Pd9Ge2Bi [P4/mmm]
functional: r²SCAN
C11: 208 GPa
C12: 140 GPa
C13: 138 GPa
C33: 215 GPa
C44: 58.1 GPa
C66: 55.8 GPa

Sc3Zr2In4 [C2/m]
functional: r²SCAN
C44: 51.5 GPa
C55: 36.6 GPa
C66: 66.4 GPa
C15: 31.6 GPa
C25: -18.5 GPa
C35: -7.3 GPa

La2IrTe [R-3m]
functional: r2SCAN+rVV10
C11: 111 GPa
C12: 46.1 GPa
C13: 52.1 GPa
C33: 110 GPa
C44: 34.6 GPa
C14: 11.2 GPa

Ag2GeSiTe4 [Fmm2]
functional: r2SCAN+rVV10
C44: 10.3 GPa
C55: 16.9 GPa
C66: 9.8 GPa

K3GeTe3 [C2/c]
functional: r2SCAN+rVV10
C11: 32.2 GPa
C12: 7.5 GPa
C13: 10.7 GPa
C22: 19.8 GPa
C23: 3.1 GPa
C33: 30.3 GPa

La4Rh3Ge [Pmm2]
functional: r²SCAN
C11: 94.1 GPa
C12: 53.1 GPa
C13: 78.1 GPa
C22: 94.3 GPa
C23: 72.3 GPa
C33: 88.6 GPa

AgMn2S4 [P2/m]
functional: r²SCAN
C44: 5.5 GPa
C55: 13.4 GPa
C66: 40.1 GPa
C15: -12.4 GPa
C25: 2.7 GPa
C35: -11.7 GPa

CaCr6S8 [R-3]
functional: r²SCAN
C15: 4.1 GPa

BaAu2InBi [I-4m2]
functional: r2SCAN+rVV10
C11: 80.1 GPa
C12: 45.4 GPa
C13: 60.2 GPa
C33: 81.7 GPa
C44: 24.2 GPa
C66: 22.4 GPa

Tl2CeS3 [C2/m]
functional: r2SCAN+rVV10
C11: 72.1 GPa
C12: 30.3 GPa
C13: 30.4 GPa
C22: 62.6 GPa
C23: 27.0 GPa
C33: 60.6 GPa

FeV3O8 [Cm]
functional: r2SCAN+U
C11: 248 GPa
C12: 100 GPa
C13: 95.5 GPa
C22: 309 GPa
C23: 97.6 GPa
C33: 258 GPa

Co4IrS8 [C2/m]
functional: r²SCAN
C44: 76.7 GPa
C55: 55.8 GPa
C66: 57.2 GPa
C15: 1.3 GPa
C25: 0.8 GPa
C35: 4.5 GPa